orthorhombic Y2Se2S [#63]; r²SCAN; distance to the next valence band: 0.41 eV
hexagonal BaAu2Ga3 [#191]; r²SCAN; permittivity at 633 nm (ε1): -12; permittivity at 633 nm (ε2): 17